epsilon-dititanium nitride (P42/mnm), -1.5% strain applied along the [110] axis
functional: r²SCAN-L
calculated band gap: 0.00 eV

monoclinic cerium tungsten oxide Ce2W3O12 (C2/c)
functional: r²SCAN+U
nearest-neighbour W–O distance: 1.75 angstrom
nearest-neighbour Ce–O distance: 2.40 angstrom

SnP2O7 (P212121)
functional: HSE06
calculated direct gap E_g^dir: 5.69 eV
density: 3.48 g/cc
decomposition energy (negative if stable): 38 meV/atom

Mo(110) on LiTaO3(11−20) (lithium niobate structure)
functional: r²SCAN+rVV10
interfacial distance: 1.50 angstrom

La3Mo2O10 (P1)
functional: r²SCAN+U
band gap pressure coefficient: -16.0 meV/GPa
calculated volume deformation potential of the band gap a_V: 1.48 eV
calculated volume deformation potential of the minimum direct band gap: 1.23 eV
volume dependence of the magnetic moment, ∂ln m/∂ln V: 0.02
K: 92.6 GPa

tetragonal intermetallic La12MgAl3 (P4/mmm)
functional: r2SCAN
remark: metallic, and in good metals electrons carry most of the heat
ratio of bulk modulus to shear modulus: 1.79
longitudinal wave speed c_L: 3.28 km s⁻¹
transverse wave speed c_T: 1.86 km s⁻¹
Debye sound velocity v_D: 2.06 km s⁻¹
characteristic Debye temperature Θ: 194 K
minimum lattice thermal conductivity κ_min: 0.39 W/m·K

tetragonal intermetallic SrCaMg2Bi4 (I4mm)
functional: r²SCAN+rVV10
unscreened plasma energy of the conduction electrons: 4.23 eV
minimum principal-axis bare plasma energy ħω_p,min: 0.39 eV
energy of the lowest-lying plasmon: 1.69 eV
width of the transparent region above the plasmon frequency: 0.00 eV
fraction of incident sunlight absorbed by an opaque specimen: 51 %
visible light transmission (VLT) through a 10 nm film: 44 %

monoclinic MnO5S (C2/c)
functional: r²SCAN+U shifted to the HSE06 gap
refractive index nearly perpendicular to (100) at a wavelength of 589 nm: 2.23
RI at 589 nm (along b): 2.28
n (λ = 589 nm, E at 8° to c): 2.73

tetragonal intermetallic Ti5Mn4In (P4/mmm)
functional: r2SCAN
ΔE_f: -0.15 eV/atom

M-type gadolinium tantalate
functional: TASK
maximum atom-resolved spin moment: 6.749 μ_B

hexagonal zirconium titanium arsenide Zr6TiAs2 (P-62m)
functional: r2SCAN
DOS at E_F: 0.52 per eV per atom

orthorhombic magnesium rhodium germanide Mg2Rh2Ge (Immm)
functional: r2SCAN
magnesium electric field gradient (V_zz): -1.25 ×10²¹ V/m²
Mg-site field-gradient asymmetry parameter: 0.49
absolute value of eQV_zz/h at the magnesium nucleus: 6.00 MHz
max. NQR freq. (Mg): 1.73 MHz
rhodium electric field gradient (V_zz): -12.2 ×10²¹ V/m²
Rh-site field-gradient asymmetry parameter: 0.13